## DyOsB2 [Pnma]
r²SCAN results
K0: 219 GPa

## lithium yttrium borohydride [No. 111]
r²SCAN+rVV10 results
formation energy: -0.3 eV/atom